First-principles data

Ti2VC2N (space group I4mm)
functional: DFT (r2SCAN)
cell volume per atom: 10 Å³ per atom